{"formula": "wurtzite CdSe", "sg": "P63mc", "xc": "PET-OMAD-S (machine-learned potential)", "cell volume [Å³]": 112.6, "number of formula units Z": 2}
{"formula": "ZrGe3O8", "sg": "C222", "xc": "rigid-ion Morse (force field)", "cell volume (24 atoms) [Å³]": 269.7}
{"formula": "Ni10Au2InCo3", "sg": "Pmmm", "xc": "DFT (r2SCAN)", "cell volume (Z = 1) [Å³]": 194.7}
{"formula": "Fe2Co3Al", "sg": "Cmmm", "xc": "DFT (r2SCAN)", "cell volume (12 atoms) [Å³]": 137.2}
{"formula": "BaAgCuSe2", "sg": "Cmme", "xc": "TM", "cell volume (20 atoms) [Å³]": 469.3, "volume per atom [Å³]": 23.47}
{"formula": "Ta5P6", "sg": "P63/mcm", "xc": "PET-OMAD-S (machine-learned potential)", "cell volume (Z = 2) [Å³]": 355.2}
{"formula": "Mo3Ir2Ni", "sg": "Amm2", "xc": "DFT (PBEsol)", "cell volume [Å³]": 168.8, "number of formula units Z": 2}
{"formula": "W4SiC3", "sg": "Fmm2", "xc": "PET-MAD-S 1.6 (machine-learned potential)", "cell volume (Z = 4) [Å³]": 374.9}